Simulation summary

formula, space group, functional, unit cell volume [Å³], number of formula units Z
Cs₂TeO₄, I4̄2m, GGA-PBEsol, 462.2, 2